When Ag2MnF8 [P-3m1, No. 164] is calculated with r2SCAN+U, the mean Ag Bader volume is 17.1 Å^3, the mean Mn Bader volume is 6.2 Å^3 and the mean F Bader volume is 13.4 Å^3.
We ran r2SCAN on Cs2NbF7 [C2/c] and found that its mean Cs Bader volume is 35.8 Å^3, its mean Nb Bader volume is 8.4 Å^3 and its mean F Bader volume is 15.3 Å^3.
We ran r2SCAN on Ba8PdPtAu2 [P2/m, No. 10] and found that its mean Ba Bader volume is 43.6 Å^3, its mean Pd Bader volume is 50.0 Å^3, its mean Pt Bader volume is 50.2 Å^3 and its mean Au Bader volume is 56.0 Å^3.
We ran r2SCAN on Mn2Ni9In [P4/mmm, No. 123] and found that its mean Mn Bader volume is 10.1 Å^3, its mean Ni Bader volume is 11.8 Å^3 and its mean In Bader volume is 13.9 Å^3.
When Sc11Pd4Ag9 [Cmmm, No. 65] is calculated with r2SCAN, the mean Sc Bader volume is 11.8 Å^3, the mean Pd Bader volume is 24.0 Å^3 and the mean Ag Bader volume is 26.2 Å^3.
We ran r2SCAN on MgNi3Sn2 [P6/mmm, No. 191] and found that its mean Mg Bader volume is 7.6 Å^3, its mean Ni Bader volume is 16.5 Å^3 and its mean Sn Bader volume is 21.6 Å^3.
We ran r2SCAN on vanadium sesquisulfide (V2S3) [P-1, No. 2] and found that its mean V Bader volume is 9.4 Å^3 and its mean S Bader volume is 22.4 Å^3.
When La2Pd3CuSn4 [P-4m2, No. 115] is calculated with r2SCAN, the mean La Bader volume is 23.5 Å^3, the mean Pd Bader volume is 22.7 Å^3, the mean Cu Bader volume is 17.0 Å^3 and the mean Sn Bader volume is 23.1 Å^3.
We ran r2SCAN+rVV10 on InAl4Se7 [Pmn21, No. 31] and found that its mean In Bader volume is 31.2 Å^3, its mean Al Bader volume is 6.2 Å^3 and its mean Se Bader volume is 38.0 Å^3.
When HfSe [P63/mmc, No. 194] is calculated with r2SCAN, the mean Hf Bader volume is 15.3 Å^3 and the mean Se Bader volume is 23.1 Å^3.
When Ba3BiSb2O9 [P-3m1] is calculated with r2SCAN, the mean Ba Bader volume is 23.5 Å^3, the mean Bi Bader volume is 16.0 Å^3, the mean Sb Bader volume is 10.3 Å^3 and the mean O Bader volume is 14.1 Å^3.
We ran r2SCAN on Mn2Pd4Pt3 [C2/m, No. 12] and found that its mean Mn Bader volume is 10.3 Å^3, its mean Pd Bader volume is 15.3 Å^3 and its mean Pt Bader volume is 17.7 Å^3.
We ran r2SCAN+U on sodium tetrahydroxocuprate(II) (Na2Cu(OH)4) [Pna21, No. 33] and found that its mean Na Bader volume is 8.0 Å^3, its mean Cu Bader volume is 10.5 Å^3, its mean O Bader volume is 15.6 Å^3 and its mean H Bader volume is 2.4 Å^3.
We ran r2SCAN+U on SrBiMn2O6 [I4mm, No. 107] and found that its mean Sr Bader volume is 15.3 Å^3, its mean Bi Bader volume is 17.5 Å^3, its mean Mn Bader volume is 7.0 Å^3 and its mean O Bader volume is 11.7 Å^3.
When Sr3Ga2P4 [C2/c, No. 15] is calculated with r2SCAN, the mean Sr Bader volume is 19.8 Å^3, the mean Ga Bader volume is 15.2 Å^3 and the mean P Bader volume is 33.7 Å^3.
When Zr2RuAu [P4/mmm, No. 123] is calculated with r2SCAN, the mean Zr Bader volume is 14.0 Å^3, the mean Ru Bader volume is 22.1 Å^3 and the mean Au Bader volume is 24.5 Å^3.
When Mg2Pt4ZnSi3 [P-4m2] is calculated with r2SCAN, the mean Mg Bader volume is 6.4 Å^3, the mean Pt Bader volume is 25.2 Å^3, the mean Zn Bader volume is 12.0 Å^3 and the mean Si Bader volume is 12.8 Å^3.
We ran r2SCAN on K2Pt(NO2)3Cl3 [P21/m, No. 11] and found that its mean K Bader volume is 20.5 Å^3, its mean Pt Bader volume is 14.5 Å^3, its mean N Bader volume is 7.6 Å^3, its mean Cl Bader volume is 31.9 Å^3 and its mean O Bader volume is 15.5 Å^3.
When Hf2CoSi2 [C2/m, No. 12] is calculated with r2SCAN, the mean Hf Bader volume is 14.2 Å^3, the mean Co Bader volume is 13.8 Å^3 and the mean Si Bader volume is 17.4 Å^3.
We ran r2SCAN+rVV10 on C16H12ClFN2 [P-1, No. 2] and found that its mean C Bader volume is 10.1 Å^3, its mean H Bader volume is 6.1 Å^3, its mean N Bader volume is 14.0 Å^3, its mean Cl Bader volume is 30.1 Å^3 and its mean F Bader volume is 15.7 Å^3.
When Y2AgBi4 [P-4m2, No. 115] is calculated with r2SCAN+rVV10, the mean Y Bader volume is 17.7 Å^3, the mean Ag Bader volume is 23.4 Å^3 and the mean Bi Bader volume is 35.0 Å^3.
We ran r2SCAN on Co2Rh3Ir4 [C2/m, No. 12] and found that its mean Co Bader volume is 10.4 Å^3, its mean Rh Bader volume is 13.7 Å^3 and its mean Ir Bader volume is 15.0 Å^3.
We ran r2SCAN on Zr3RuRh2 [P4/mmm] and found that its mean Zr Bader volume is 13.4 Å^3, its mean Ru Bader volume is 21.8 Å^3 and its mean Rh Bader volume is 21.6 Å^3.
When GdSc(BO3)2 [R-3, No. 148] is calculated with r2SCAN, the mean Gd Bader volume is 14.6 Å^3, the mean Sc Bader volume is 8.4 Å^3, the mean B Bader volume is 1.6 Å^3 and the mean O Bader volume is 14.2 Å^3.